Simulation summary

formula	space group	system	method	remark	result	experiment
C₈H₄N₄S₂	P2₁/c, #14	-	r2SCAN+rVV10	-	C–H nearest-neighbor distance 1.08 Å; C–N nearest-neighbor distance 1.32 Å; C–S nearest-neighbor distance 1.76 Å	-
chalcopyrite silver thiogallate	I4̄2d, #122	-	DFT (PBEsol)	-	bulk modulus K 73 GPa	bulk modulus = 60 GPa (isothermal, static compression)
potassium tetrabromogallate	R3c, #161	-	r2SCAN+rVV10	-	energy above hull (E_hull) 0.0 meV per atom; cohesion energy 3.00 eV per atom; volumetric mass density 3.58 g/cm³	-
MoAu₃	I4/mmm, #139	-	PBEsol+DMFT	-	largest paramagnetic-state d-shell local moment at long times 1.175 Bohr magnetons; maximum equal-time d-shell moment 2.199 Bohr magnetons; quasiparticle mass renormalization 2.026	-
Mg₂TaN₃	Cmc2₁, #36	calculated at 600 K	r2SCAN meta-GGA	-	ω at 50% κph accumulation 68 cm-1; ω at 90% κph accumulation 239 cm-1	-
Cu₂Ga₂Se₃S	C2, #5	antisite copper on the gallium sublattice	r2SCAN with HSE06 band edges	further charges may be stable	transition level ε(0/2-) measured from the VBM 0.66 eV; transition level ε(0/2-) measured down from the CBM 0.88 eV	-
BaNiPdSb₂	I4̄m2, #119	-	r2SCAN meta-GGA	-	number of 5p electrons per barium atom in filled states 6.0; centroid of the occupied Ba 5p PDOS (EF = 0) -13.59 eV; number of 3d electrons per nickel atom in filled states 9.0; centroid of the occupied Ni 3d PDOS (EF = 0) -1.46 eV; number of 4d electrons per palladium atom in filled states 9.4; centroid of the occupied Pd 4d PDOS (EF = 0) -3.39 eV	-
PbC₂O₄·2H₂O	Pnma, #62	-	r2SCAN+rVV10	-	H–O nearest-neighbor distance 0.97 Å; C–O nearest-neighbor distance 1.25 Å; Pb–O nearest-neighbor distance 2.49 Å	-
Sr₂MnAs₂	Cmc2₁, #36	-	r2SCAN+rVV10	-	energy separation to the next valence band of the same spin 0.01 eV	-
Ti3V2O9	C2/c	-	r2SCAN+U	-	bulk modulus K 219 GPa	-
Ba₂CdNpS₅	Cmc2₁, #36	-	r2SCAN+rVV10	-	mean Ba Bader volume 26.2 Å3; mean Cd Bader volume 19.4 Å3; mean Np Bader volume 19.4 Å3; mean S Bader volume 29.6 Å3	-
RbBaNbSe₄	P2₁/m, #11	-	r2SCAN+rVV10	-	b-axis hole effective mass 0.52 m_0; mh* (19° from a) 2.6 m_0; hole effective mass at 19° from the normal to the ab plane 16 m_0	-